Simulation summary

CdLiPO4 (Pna2_1, No. 33)
functional: r2SCAN
refractive index for light polarized along the a axis: 1.714
refractive index for polarisation parallel to the b-axis: 1.680
refractive index for light polarized along the c axis: 1.706

In2Te2Se (Cc, No. 9)
functional: r²SCAN and r²SCAN+rVV10
refractive index for polarisation parallel to the b-axis: 2.804
RI for light linearly polarised in the direction θ = 44° (from z), φ = 0° (from x): 2.835
RI for light linearly polarised in the direction θ = 46° (from z), φ = 180° (from x): 2.888